Simulation summary

Q: What does DFT (r2SCAN) give for Ce1 Ni2 P2 in I4/mmm?
A: The unit cell volume is 147.7 Å³ and the number of atoms in the cell is 10.